Task: estimate the r2SCAN+rVV10 result for monoclinic LiBaUSe3 (P21/m).
Answer: volume 28.6 Å³/atom